CoNi$_2$Pt [P4/mmm] by DFT-r2SCAN => interband part of Im ε(ω) at a photon energy of 0.5 eV 48, interband part of Im ε(ω) at a photon energy of 0.75 eV 38, interband part of Im ε(ω) at a photon energy of 1 eV 32, interband part of Im ε(ω) at a photon energy of 1.25 eV 34, interband part of Im ε(ω) at a photon energy of 1.5 eV 33, interband part of Im ε(ω) at a photon energy of 2 eV 29
MnV$_3$Se$_8$ [P-3m1] by DFT-HSE06 => magnetization M 0.6 μB/atom